Calculated properties

HISS run on ZnYAsO in R-3m, (11-20)-oriented surface, 5.9 Å film finished: surface electron affinity = 2.7 eV
DFT-r2SCAN run on AuPt5 in P-62m, on the lattice of Pt5Cu finished: density of states within about 0.2 eV of the Fermi level = 1.552 states/eV per atom, shear modulus (Hill average) = 50.73 GPa, Young's modulus (Hill average) = 144.7 GPa, elastic constant C11 = 411.7 GPa, elastic constant C12 = 329.5 GPa, elastic constant C13 = 253.6 GPa
r2SCAN+U run on MnZnF6 in R-3 finished: field gradient Vzz (Zn) = -0.59 ×10²¹ V/m², field gradient's asymmetry (Zn) = 0.00, quadrupole coupling size (Zn) = 1.74 MHz, highest NQR line (Zn) = 0.521 MHz, field gradient Vzz (Mn) = -0.196 ×10²¹ V/m², field gradient's asymmetry (Mn) = 0.00
DFT-r2SCAN run on Rb2ReF6 in P-3m1 finished: sizes of spin moments (with spin-orbit coupling, Re) = 1.44 μB
r2SCAN+rVV10 run on Fm-3m Rh2P(111) on I4/mmm Bi2O2Se(101) finished: shortest distance across = 2.40 Å
MS-B86bl run on Ti4Zr in I4/m, (101)-oriented surface, 10.5 Å film finished: density of states within about 0.2 eV of the Fermi level = 1.466 states/eV per atom
HSE06 with spin–orbit coupling run on Ag2MgGeO4 in I-4, holes finished: Seebeck coefficient at 900 K (doping 1e+18 per cm³) = 841 μV/K, Seebeck coefficient at 900 K (doping 1e+19 per cm³) = 643 μV/K, Seebeck coefficient at 900 K (doping 1e+20 per cm³) = 444 μV/K, Seebeck coefficient at 900 K (doping 1e+21 per cm³) = 245 μV/K
r2SCAN with HSE06 band edges run on stannite copper zinc tin sulfide, point defect Sn_Zn, in the growth that favours it most (remark: further charges may be stable) finished: formation energy with Fermi level at valence band top (charge +2) = 0.06 eV, formation energy with Fermi level at valence band top (charge +1) = 0.60 eV, formation energy with Fermi level at valence band top (charge 0) = 1.40 eV
DFT-r2SCAN run on TlSrAlF6 in Imma finished: calculated band gap = 5.7 eV
DFT-PBEsol run on AlSn5Co6 in Cmmm, +3.6% biaxial strain in the (010) plane, other dimensions held finished: net moment = 0.4 μB per atom
DFT-r2SCAN run on Sc6N5 in C2/m finished: shear modulus = 137 GPa, Young's modulus = 325 GPa
r2SCAN+rVV10 with HSE06 band edges run on F-43m BP(110) on F-43m GaN(110) finished: valence offset (film less substrate) = 2.02 eV, conduction offset (film less substrate) = 0.96 eV
r2SCAN+rVV10 run on AlP(111)A on TeO2(110) finished: work of separation = 1.57 J/m², shortest distance across = 1.71 Å, interface dipole = -0.02 eV
DFT (LDA) run on Al3Cr in I4/mmm, point defect Sb_Cr, 1 in 8 finished: density of states within about 0.4 eV of the Fermi level = 0.506 states/eV per atom, spin polarisation near the Fermi level = 3.39 %, net spin moment of the cell = 1.989 μB, largest spin moment on one atom = 1.924 μB
DFT-r2SCAN run on BaSe3 in P-421m finished: density = 5.36 g/cm³, energy above competing phases = -20 meV/atom, cohesive energy = 3.65 eV/atom [lab value: density 5.52 g/cm³ (BaS3 type, X-ray powder diffraction)]
DFT-r2SCAN run on SnIn6Mg in P4/mmm finished: states at the Fermi level per eV per atom of its element (In 5s) = 0.14, states at the Fermi level per eV per atom of its element (In 5p) = 0.34, states at the Fermi level per eV per atom of its element (Sn 5s) = 0.11, states at the Fermi level per eV per atom of its element (Sn 5p) = 0.52
DFT-r2SCAN run on GaAuMg2La in I4mm finished: permittivity at 633 nm (ε1) = -9.3, permittivity at 633 nm (ε2) = 19
HSE06 with spin–orbit coupling run on Sc4C3 in I-43d finished: undoped carriers of each sign (600 K) = 2.9e+15 per cm³, undoped carriers of each sign (900 K) = 2e+17 per cm³
r2SCAN with HSE06 band edges run on PbTiO3 in C2/c, Ti on Pb's site finished: unpaired electrons (charge +2) = 0.00, unpaired electrons (charge +1) = 1, unpaired electrons (charge -1) = 1
r2SCAN+rVV10 run on R-3m Sb2Te3(0001) on Pm-3m K3AuO(110) finished: work of separation = 0.32 J/m², shortest distance across = 3.38 Å, interface dipole = 2.27 eV
DFT-r2SCAN run on InY2C in P6_3/mmc finished: reflectance (450 nm) = 37 %, reflectance (550 nm) = 45 %, reflectance (633 nm) = 50 %, reflectance (650 nm) = 51 %
r2SCAN+D3(BJ) run on Cd2MgS3 in Cmc2_1 finished: lowest optical phonon at the zone centre (negative if imaginary) = 47.20 cm⁻¹, mean electronic relative permittivity = 4.747, long-wavelength refractive index (mean over directions) = 2.179
DFT-HSE06 run on GaScY2N in P4/mmm, neutral point defect Ga_N, 30-atom cell, from the pure elements (remark: doubtful: it includes the strain energy of another functional's geometry) finished: defect formation energy = 6.9 eV
r2SCAN+rVV10 with HSE06 band edges run on CaTe(100) on TlErS2(0001) (remark: 4f levels left out) finished: valence offset (film less substrate) = -0.50 eV, conduction offset (film less substrate) = -0.29 eV
DFT-r2SCAN run on Al2Rb2Si3O10 in Fdd2, at 300 K finished: lattice thermal conductivity (a) = 0.78 W/(m K), lattice thermal conductivity (b) = 0.94 W/(m K), lattice thermal conductivity (c) = 1.8 W/(m K)
HSE06 with spin–orbit coupling run on CuZrSiP in P4/nmm, free carriers (electrons) finished: highest power factor over relaxation time (900 K) = 5.7 ×10¹⁰ W/(m K² s)
DFT-r2SCAN run on Cd4HgSe4Te in Imm2, on the lattice of HgZn4Se4Te finished: lowest optical phonon at the zone centre (negative if imaginary) = -41.51 cm⁻¹
DFT-r2SCAN run on Co3Sc2Si in P6_3/mmc finished: width of the hyperbolic range of photon energy = 0.00 eV, chroma C* = 3, lightness L* = 80, redness a* = 2, yellowness b* = 3, least plasma energy over polarisations = 1.57 eV
DFT-r2SCAN run on SnBa6Ge2 in Immm finished: energy above hull = 72 meV/atom, cohesive energy = 3.19 eV/atom, density = 4.76 g/cm³, formation energy with spin-orbit coupling = -0.612 eV/atom
r2SCAN+rVV10 run on Fe2Mn7O6 in C2/m, on the lattice of Mn7Ga2O6 finished: density of states within about 0.4 eV of the Fermi level = 0.352 states/eV per atom, spin polarisation near the Fermi level = -33.39 %, largest spin moment on one atom = 3.747 μB
DFT-r2SCAN run on Heusler InAu2Y, (110)-oriented surface, InAu2Y-terminated, with InAu2Y beneath finished: tensile surface stress averaged over directions = 2.0 N/m
r2SCAN+rVV10 run on MnTiSe4 in C2/m finished: volume = 22 Å³ per atom